First-principles data

Crystal & Symmetry & Method & Result \\
\hline
Ga3InTe2Se2 & P1, triclinic & HSE06+D3 & volume of the conventional unit cell 234.6 Å³; number of formula units Z 1 \\
HfS2 & Pca21 & r²SCAN+rVV10 & volume of the conventional unit cell (12 atoms) 234.6 Å³ \\